Simulation summary

defect chalcopyrite ZnGa2S4 (space group I-4) by r2SCAN+D3 => unit cell volume 287.4 Å³, number of atoms in the cell 14
La3Ru2Pb3 (space group C2/m, No. 12) by r2SCAN => cell volume V (16 atoms) 431.9 Å³, volume per atom 26.99 Å³
Ca6In2N (space group Fm-3m, No. 225) by r2SCAN => unit cell volume 1011 Å³, number of formula units Z 4, volume per atom 28.08 Å³
C12H4I4Se2S4 (space group P-1, No. 2) by r2SCAN+rVV10 => unit-cell volume 455.2 Å³, number of formula units Z 1
PtAg40Au15 (space group P1, No. 1) by r2SCAN => cell volume V 970.5 Å³, number of atoms in the cell 56
CaPtN (space group P42/mmc) by PET-MAD-S 1.6 (machine-learned potential) => unit cell volume 101.4 Å³, number of formula units Z 2
WTaGeSi3 (space group Cm, No. 8) by PET-OMAD-S (machine-learned potential) => unit cell volume 170.9 Å³, number of formula units Z 2
W2Ti2Si3Ge (space group Pmm2) by PBEsol => unit cell volume 117.1 Å³, number of atoms in the cell 8, volume per atom 14.64 Å³
Fe2Mo3O12 (iron(III) molybdate) (space group Pm, No. 6) by r2SCAN+U => unit cell volume (Z = 1) 339.5 Å³
Ti3Ni13 (space group P-6m2, No. 187) by PBEsol => conventional cell volume (Z = 1) 176.7 Å³
YbB6 (ytterbium hexaboride) (space group Pm-3m, No. 221) by AM05 => unit cell volume 68.67 Å³, number of formula units Z 1, volume per atom 9.810 Å³
YHf2Al4 (space group I4/mmm) by MACE-MPA-0 (machine-learned potential) => unit cell volume 276.9 Å³, number of atoms in the cell 14